Q: What does r2SCAN-L give for Sn2Ag2Ni (P-6m2, No. 187)?
A: The volume is 19.5 Å³ per atom.